Calculated properties

Tl₂HgSnTe₄ (space group I4̄2m) (temperature: 300) was studied in r²SCAN+rVV10, where its largest eigenvalue of κ_lat (r2SCAN, phonon BTE, T = 300 K) equals 0.43 W m⁻¹ K⁻¹, its isotope-pure κph at room temperature, averaged over directions (BTE, r2SCAN) equals 0.30 W m⁻¹ K⁻¹, its 4-phonon to total scattering rate ratio for heat-carrying modes (phonon BTE, r2SCAN, 300 K) equals 28.9 %, its phonon mean free path at 50% cumulative lattice thermal conductivity at room temperature (BTE, r2SCAN) equals 9.6 nm, its lattice thermal conductivity along the a axis at room temperature from the Boltzmann transport equation with r2SCAN equals 0.24 W m⁻¹ K⁻¹ and its κph(300 K) parallel to b from the Peierls–Boltzmann equation at the r²SCAN level equals 0.24 W m⁻¹ K⁻¹.
ZnBeSe₂ (space group R3m) (temperature: 300) was studied in r²SCAN+rVV10, where its largest eigenvalue of κ_lat (r2SCAN, phonon BTE, T = 300 K) equals 25.25 W m⁻¹ K⁻¹, its isotope-pure κph at room temperature, averaged over directions (BTE, r2SCAN) equals 25.91 W m⁻¹ K⁻¹, its 4-phonon to total scattering rate ratio for heat-carrying modes (phonon BTE, r2SCAN, 300 K) equals 10.0 %, its phonon mean free path at 50% cumulative lattice thermal conductivity at room temperature (BTE, r2SCAN) equals 107.5 nm, its lattice thermal conductivity along the a axis at room temperature from the Boltzmann transport equation with r2SCAN equals 25.25 W m⁻¹ K⁻¹ and its κph(300 K) parallel to b from the Peierls–Boltzmann equation at the r²SCAN level equals 25.25 W m⁻¹ K⁻¹.